Simulation summary

We ran r²SCAN+rVV10 on thorium orthogermanate (ThGeO₄) (space group I4₁/amd, No. 141) and found that its net magnetic moment per formula unit is 0.00 μB. When TaCo₂B (space group Pnma, No. 62) is calculated with DFT-r2SCAN (remark: the magnetic order is undecided), the net moment per formula unit is 0.00 μB. We ran DFT-r2SCAN on Pt₂TlIn (space group P-6m2, No. 187) and found that its net magnetic moment is 0.00 μB per formula unit. When CdOsCl₆ (space group R-3, No. 148) is calculated with DFT-PBEsol (remark: another spin order may be lower), the total spin moment is 2.00 μB per formula unit. We ran DFT-r2SCAN on BaCo₂GeP (space group I4mm, No. 107) and found that its net magnetic moment per formula unit is 0.00 μB. We ran DFT-r2SCAN on NaZn2InTe4 (space group I-42m) and found that its total spin moment per formula unit is 0.00 μB. When CsCeSiSe₄ (space group P2₁2₁2₁, No. 19) is calculated with r²SCAN+rVV10, the total spin moment is 1.00 μB per formula unit. When Cs3Rb3VI8 (space group R-3m) is calculated with r²SCAN+U+rVV10, the total spin moment is 3.0 μB/formula unit. When Fe2SiSe (space group Cmcm) is calculated with DFT-PBEsol (remark: another spin order may be lower), the total spin moment is 1.94 μB/formula unit. When Be4Al3Si5C7N3 (space group R3m) is calculated with r²SCAN+rVV10, the total spin moment is 0.00 μB per formula unit. We ran r²SCAN+U on K₅U₂Cl₁₂ (space group C2/m, No. 12) and found that its magnetic moment per formula unit is 5.00 μB. When Cd₄BeSe₅ (space group I-4, No. 82) is calculated with r²SCAN+rVV10, the magnetic moment is 0.00 μB per formula unit. We ran OFR2 on Mn₃FePt₄ (space group P4/mmm, No. 123) (remark: not the ground state) and found that its net moment is 16.83 μB per formula unit. When PdNi₂In (space group P4/mmm, No. 123) is calculated with r²SCAN-L (remark: another spin order may be lower), the total spin moment per formula unit is 0.71 μB. When ZnMnTi2O6 (space group R3) is calculated with DFT-r2SCAN, the net moment is 0.00 μB/formula unit. We ran r²SCAN+rVV10 on Zn₂Se₄O₉ (space group P-1, No. 2) and found that its magnetic moment is 0.00 μB per formula unit. We ran SOGGA on Au5CoNi2 (space group I4/mmm) (remark: another spin order may be lower) and found that its magnetic moment per formula unit is 2.62 μB. When Ni2Ga (space group P2/m) is calculated with DFT-r2SCAN (remark: the magnetic order is undecided), the net magnetic moment is 0.21 μB/formula unit. We ran r²SCAN+rVV10 on Cs₂Au₃ (space group R-3m, No. 166) and found that its magnetic moment per formula unit is 0.00 μB. When RhZrSbSe₅ (space group P6₃mc, No. 186) is calculated with r²SCAN+rVV10 (remark: the magnetic order is undecided), the magnetic moment per formula unit is 0.2 μB. When Mn₂OF₂ (space group Cc, No. 9) is calculated with DFT-r2SCAN, the net moment per formula unit is 0.00 μB. We ran DFT-PBEsol on RbIrPoO₆ (space group P312, No. 149) (remark: other calculations of this phase find no net moment) and found that its net moment per formula unit is 2.00 μB. We ran DFT-r2SCAN on rock-salt YSe (space group Fm-3m) and found that its total magnetic moment is 0.00 μB per formula unit. When CePa2O7 (space group R-3m) is calculated with r²SCAN+rVV10, the magnetic moment per formula unit is 0.00 μB. We ran DFT-r2SCAN on silicon dicarbodiimide (Si(CN₂)₂) (space group Pn-3m, No. 224) and found that its net moment is 0.00 μB/formula unit. We ran DFT-r2SCAN on Sr₄Ir₃CrO₁₂ (space group P-1, No. 2) (remark: another spin order may be lower) and found that its total magnetic moment is 4.98 μB/formula unit. We ran PBE+U on GdFe₂Ga₂Al₈ (space group Cmcm, No. 63) (remark: another spin order may be lower) and found that its total spin moment is 7.06 μB per formula unit. We ran r²SCAN+D3(BJ)-ATM on YZrCu₂ (space group Fm-3m, No. 225) (remark: doubtful; another spin order may be lower) and found that its net magnetic moment per formula unit is 0.85 μB. When hexagonal barium vanadium trisulfide (space group P6₃/mmc, No. 194) is calculated with DFT-PBE, the net magnetic moment is 0.75 μB per formula unit. We ran r²SCAN+rVV10 on MgZnSbN3 (space group Cmc21) and found that its net magnetic moment is 0.00 μB per formula unit. When SrIrO₄ (space group P2₁/c, No. 14) is calculated with DFT-r2SCAN, the total magnetic moment is 0.00 μB per formula unit. We ran r²SCAN+rVV10 on Ta3Fe (space group Fm-3m) (remark: another spin order may be lower) and found that its total magnetic moment is 1.36 μB per formula unit.